Calculated properties

1. Hf3TiN4 in Cm: DFT (PBE) unit cell volume (16 atoms) 180.6 Å³, volume per atom 11.29 Å³
2. WCu₃ in Immm: DFT (PBEsol) volume of the unit cell 99.47 Å³, number of formula units Z 2, volume per atom 12.43 Å³
3. Cs₂Ba₂AsSb in P4mm: r2SCAN meta-GGA volume of the conventional unit cell 297.1 Å³, number of formula units Z 1
4. SrCaPd2P2 in Pmm2: r2SCAN meta-GGA cell volume (6 atoms) 125.9 Å³, volume per atom 20.99 Å³